{"formula": "intermetallic Sr2Mg12Sn7", "sg": "P-6, #174", "xc": "r2SCAN", "bulk elastic modulus [GPa]": 46}